DFT results

| Crystal | Space group | Functional | Remark | Result |
|---|---|---|---|---|
| titanium oxide TiO$_2$ | P3$_2$21 | rigid-ion Morse (force field) | - | conventional cell volume 172.7 Å³; number of atoms in the cell 9 |
| LiLa2RuO6 | P21/c | SevenNet-l3i5 (machine-learned potential) | - | conventional cell volume (20 atoms) 254.7 Å³ |
| NiCr$_2$Se$_2$S$_2$ | Imma | r²SCAN | - | conventional cell volume (Z = 4) 513.5 Å³ |
| Li$_6$NBr$_3$ | Fm$\bar{3}$m | GGA-PBE | - | conventional cell volume 730.8 Å³; number of atoms in the cell 40 |
| PdAgTl | P63/mmc | r2SCAN+rVV10 | - | conventional cell volume (Z = 2) 109.2 Å³ |
| zirconium titanium tin silicide Zr$_3$Ti$_3$Sn$_2$Si | P$\bar{6}$2m | r2SCAN+SOC | - | conventional cell volume 178.2 Å³; number of formula units Z 1; volume per atom 19.81 Å³ |
| Ca$_2$MnSbO$_6$ | C2/m | GGA-PBEsol | not the ground state | conventional cell volume (20 atoms) 234.7 Å³; volume per atom 11.73 Å³ |
| K$_3$Br$_2$ClF$_6$ | C2/m | PET-MAD-S 1.6 (machine-learned potential) | - | conventional cell volume 543.0 Å³; number of formula units Z 2; volume per atom 22.63 Å³ |
| orthorhombic Cd3Mg2SeSTe3 | C2221, orthorhombic | GGA-PBEsol | - | conventional cell volume (40 atoms) 1223 Å³; volume per atom 30.57 Å³ |
| calcium lanthanum niobium oxide Ca$_2$LaNbO$_6$ | C2/m | WC | - | conventional cell volume 282.2 Å³; number of atoms in the cell 20 |
| ScAuIn intermetallic | F$\bar{4}$3m | LDA | - | conventional cell volume 259.9 Å³; number of formula units Z 4; volume per atom 21.66 Å³ |
| Cr8N | P42/mnm | r²SCAN | - | conventional cell volume 194.5 Å³; number of atoms in the cell 18 |
| ZrSi2-type HfGe$_2$ | - | r²SCAN | - | conventional cell volume (Z = 4) 213.5 Å³ |
| K2HgSiTe4 | I-42m | SevenNet-0 (machine-learned potential) | - | conventional cell volume 559.9 Å³; number of formula units Z 2; volume per atom 34.99 Å³ |
| NiAs-type CrSb | - | r²SCAN | - | conventional cell volume (4 atoms) 83.44 Å³; volume per atom 20.86 Å³ |
| GeSi4 | R-3m | GGA-PBEsol | - | conventional cell volume (hexagonal axes) 615.8 Å³; number of formula units Z 6 |
| thallium bismuth sulfide TlBiS$_2$ | R$\bar{3}$m | mBEEF | - | conventional cell volume (hexagonal axes) 332.5 Å³; number of formula units Z 3 |
| cobalt platinum silicide CoPt$_3$Si$_8$ | Pm$\bar{3}$m | MS-B86bl | - | conventional cell volume 180.6 Å³; number of formula units Z 1 |
| Ti$_2$TaMn intermetallic | P4/mmm | GGA-PBEsol | - | conventional cell volume (Z = 1) 59.59 Å³ |
| rock-salt CaO | - | rev-vdW-DF2 | - | conventional cell volume (Z = 4) 112.0 Å³ |
| HfZn$_3$ intermetallic | Fm$\bar{3}$m | r²SCAN | - | conventional cell volume (16 atoms) 251.3 Å³ |
| SnON | C2/m | r2SCAN+rVV10 | - | conventional cell volume (12 atoms) 223.7 Å³ |
| GaAl2As2Sb | I-4m2 | r²SCAN | - | conventional cell volume 299.6 Å³; number of formula units Z 2; volume per atom 24.97 Å³ |
| radium hafnium telluride RaHfTe$_3$ | Pnma | r2SCAN+rVV10 | - | conventional cell volume (Z = 4) 692.4 Å³; volume per atom 34.62 Å³ |
| NaGeSiN$_3$ | Cc | r2SCAN+rVV10 | - | conventional cell volume (Z = 4) 270.5 Å³ |
| AuAgCu$_2$ intermetallic | I4/mmm | PET-MAD-S 1.6 (machine-learned potential) | - | conventional cell volume (Z = 2) 116.0 Å³ |
| barium calcium ruthenium oxide BaCaRu$_2$O$_6$ | Amm2 | GGA-PBE | - | conventional cell volume 252.6 Å³; number of formula units Z 2 |
| NaMgF3 | Pm-3m | GGA-PBEsol | - | conventional cell volume (5 atoms) 59.81 Å³ |
| B1 ZrC | - | AM05 | - | conventional cell volume (8 atoms) 101.8 Å³; volume per atom 12.73 Å³ |
| zinc mercury selenide Zn$_2$HgSe$_3$ | P1 | rev-vdW-DF2 | - | conventional cell volume 272.6 Å³; number of formula units Z 2; volume per atom 22.71 Å³ |
| NbRhCoGa intermetallic | F$\bar{4}$3m | PET-OMat-S (machine-learned potential) | - | conventional cell volume (Z = 4) 232.7 Å³; volume per atom 14.54 Å³ |
| indium gallium oxide InGaO$_3$ | R$\bar{3}$ | GGA-PBEsol | - | conventional cell volume (hexagonal axes) 333.7 Å³; number of atoms in the cell 30 |